crystal	symmetry	functional	result
Zr<sub>4</sub>AuGaN<sub>2</sub> (zirconium gold gallium nitride)	P-6m2, No. 187	DFT (r2SCAN)	states at the Fermi level per eV per atom of its element (Zr 4d) 0.60; states at the Fermi level per eV per atom of its element (Au 5d) 0.11; states at the Fermi level per eV per atom of its element (Ga 4s) 0.010; states at the Fermi level per eV per atom of its element (Ga 4p) 0.16; states at the Fermi level per eV per atom of its element (N 2p) 0.077
Y-Zn-Ga compound YZn<sub>10</sub>Ga<sub>2</sub>	Fmmm, No. 69	DFT (r2SCAN)	states at the Fermi level per eV per atom of its element (Y 4d) 0.63; states at the Fermi level per eV per atom of its element (Zn 3d) 0.008; states at the Fermi level per eV per atom of its element (Ga 4s) 0.089; states at the Fermi level per eV per atom of its element (Ga 4p) 0.23
beta-PbO<sub>2</sub>	P4<sub>2</sub>/mnm, No. 136	DFT (r2SCAN)	states at the Fermi level per eV per atom of its element (Pb 6s) 0.004; states at the Fermi level per eV per atom of its element (Pb 6p) 0.001; states at the Fermi level per eV per atom of its element (O 2p) 0.060
Sc-Co-Zn compound ScCoZn<sub>2</sub>	Cmcm, No. 63	DFT (r2SCAN)	states at the Fermi level per eV per atom of its element (Sc 3d) 0.55; states at the Fermi level per eV per atom of its element (Co 3d) 0.59; states at the Fermi level per eV per atom of its element (Zn 3d) 0.012
Au4Sn2Sb	P21/m	DFT (r2SCAN)	states at the Fermi level per eV per atom of its element (Au 5d) 0.12; states at the Fermi level per eV per atom of its element (Sn 5s) 0.067; states at the Fermi level per eV per atom of its element (Sn 5p) 0.59; states at the Fermi level per eV per atom of its element (Sb 5s) 0.053; states at the Fermi level per eV per atom of its element (Sb 5p) 0.58
Ta<sub>3</sub>GeC	Cmcm, No. 63	DFT (r2SCAN)	states at the Fermi level per eV per atom of its element (Ta 5d) 0.50; states at the Fermi level per eV per atom of its element (Ge 4s) 0.009; states at the Fermi level per eV per atom of its element (Ge 4p) 0.11; states at the Fermi level per eV per atom of its element (C 2p) 0.11
FeRu<sub>4</sub>Zn<sub>2</sub>Ge (iron ruthenium zinc germanide)	P4/mmm, No. 123	DFT (r2SCAN)	states at the Fermi level per eV per atom of its element (Fe 3d) 0.36; states at the Fermi level per eV per atom of its element (Ru 4d) 1.54; states at the Fermi level per eV per atom of its element (Zn 3d) 0.055; states at the Fermi level per eV per atom of its element (Ge 4s) 0.026; states at the Fermi level per eV per atom of its element (Ge 4p) 0.11
SrIn	I4/mmm	DFT (r2SCAN)	states at the Fermi level per eV per atom of its element (Sr 4d) 0.34; states at the Fermi level per eV per atom of its element (In 5s) 0.032; states at the Fermi level per eV per atom of its element (In 5p) 0.53
CeRu4B4	I41/acd	DFT (r2SCAN)	states at the Fermi level per eV per atom of its element (Ce 5d) 0.066; states at the Fermi level per eV per atom of its element (Ce 4f) 0.19; states at the Fermi level per eV per atom of its element (Ru 4d) 0.16; states at the Fermi level per eV per atom of its element (B 2p) 0.045
Mn-Ni-Sn compound MnNi<sub>9</sub>Sn<sub>2</sub>	P4/mmm, No. 123	DFT (r2SCAN)	states at the Fermi level per eV per atom of its element (Mn 3d) 0.22; states at the Fermi level per eV per atom of its element (Ni 3d) 0.71; states at the Fermi level per eV per atom of its element (Sn 5s) 0.052; states at the Fermi level per eV per atom of its element (Sn 5p) 0.19
V2PtN	P63/mmc	DFT (r2SCAN)	states at the Fermi level per eV per atom of its element (V 3d) 0.89; states at the Fermi level per eV per atom of its element (Pt 5d) 0.56; states at the Fermi level per eV per atom of its element (N 2p) 0.069
TiNb<sub>2</sub>Te<sub>6</sub> (titanium niobium telluride)	C2/m, No. 12	r2SCAN+rVV10	states at the Fermi level per eV per atom of its element (Ti 3d) 0.64; states at the Fermi level per eV per atom of its element (Nb 4d) 1.15; states at the Fermi level per eV per atom of its element (Te 5s) 0.012; states at the Fermi level per eV per atom of its element (Te 5p) 0.23
Y-Ni-Ru-Ga compound YNiRuGa<sub>2</sub>	I-4m2, No. 119	DFT (r2SCAN)	states at the Fermi level per eV per atom of its element (Y 4d) 0.67; states at the Fermi level per eV per atom of its element (Ni 3d) 0.25; states at the Fermi level per eV per atom of its element (Ru 4d) 0.81; states at the Fermi level per eV per atom of its element (Ga 4s) 0.038; states at the Fermi level per eV per atom of its element (Ga 4p) 0.32
Ag-Ga compound AgGa<sub>3</sub>	Pm-3m, No. 221	DFT (r2SCAN)	states at the Fermi level per eV per atom of its element (Ag 4d) 0.078; states at the Fermi level per eV per atom of its element (Ga 4s) 0.15; states at the Fermi level per eV per atom of its element (Ga 4p) 0.33
Mg3Rh2AgIn3	P-62m	DFT (r2SCAN)	states at the Fermi level per eV per atom of its element (Rh 4d) 0.64; states at the Fermi level per eV per atom of its element (Ag 4d) 0.029; states at the Fermi level per eV per atom of its element (In 5s) 0.065; states at the Fermi level per eV per atom of its element (In 5p) 0.45
Cu-Ag compound Cu<sub>3</sub>Ag	C2/m, No. 12	DFT (r2SCAN)	states at the Fermi level per eV per atom of its element (Cu 3d) 0.095; states at the Fermi level per eV per atom of its element (Ag 4d) 0.052
CaCo9Si4	I4/mcm	DFT (r2SCAN)	states at the Fermi level per eV per atom of its element (Ca 3d) 0.16; states at the Fermi level per eV per atom of its element (Co 3d) 0.41; states at the Fermi level per eV per atom of its element (Si 3p) 0.20
LaYBiTe (lanthanum yttrium bismuth telluride)	R3m, No. 160	r2SCAN+rVV10	states at the Fermi level per eV per atom of its element (La 5d) 0.67; states at the Fermi level per eV per atom of its element (La 4f) 0.15; states at the Fermi level per eV per atom of its element (Y 4d) 0.62; states at the Fermi level per eV per atom of its element (Bi 6s) 0.003; states at the Fermi level per eV per atom of its element (Bi 6p) 0.091; states at the Fermi level per eV per atom of its element (Te 5s) 0.005
Ba-Sr compound Ba<sub>5</sub>Sr	Cm, No. 8	DFT (r2SCAN)	states at the Fermi level per eV per atom of its element (Ba 5d) 0.32; states at the Fermi level per eV per atom of its element (Sr 4d) 0.22
CaBi2TaO8	Cmmm	DFT (r2SCAN)	states at the Fermi level per eV per atom of its element (Ca 3d) 0.020; states at the Fermi level per eV per atom of its element (Bi 6s) 0.25; states at the Fermi level per eV per atom of its element (Bi 6p) 0.009; states at the Fermi level per eV per atom of its element (Ta 5d) 0.090; states at the Fermi level per eV per atom of its element (O 2p) 0.13
SrIn7Sn4	P-1	DFT (r2SCAN)	states at the Fermi level per eV per atom of its element (Sr 4d) 0.28; states at the Fermi level per eV per atom of its element (In 5s) 0.10; states at the Fermi level per eV per atom of its element (In 5p) 0.25; states at the Fermi level per eV per atom of its element (Sn 5s) 0.067; states at the Fermi level per eV per atom of its element (Sn 5p) 0.31
Ca-Pt-Zn compound Ca<sub>3</sub>PtZn<sub>2</sub>	Pnma, No. 62	DFT (r2SCAN)	states at the Fermi level per eV per atom of its element (Ca 3d) 0.53; states at the Fermi level per eV per atom of its element (Pt 5d) 0.17; states at the Fermi level per eV per atom of its element (Zn 3d) 0.007
Ca-Ag-Ga compound Ca<sub>2</sub>AgGa<sub>7</sub>	P4mm, No. 99	DFT (r2SCAN)	states at the Fermi level per eV per atom of its element (Ca 3d) 0.17; states at the Fermi level per eV per atom of its element (Ag 4d) 0.044; states at the Fermi level per eV per atom of its element (Ga 4s) 0.043; states at the Fermi level per eV per atom of its element (Ga 4p) 0.19
MgHfPt	P4/nmm	DFT (r2SCAN)	states at the Fermi level per eV per atom of its element (Hf 5d) 0.96; states at the Fermi level per eV per atom of its element (Pt 5d) 0.15